r2SCAN+rVV10 with HSE06 band edges predicts that Im-3m Nb(110) on F-43m CdS(110) (remark: this method failed a lab check: a barrier's change between two metals on one substrate) has a Schottky barrier Φn of -0.164 eV and a Schottky barrier Φp of 2.27 eV.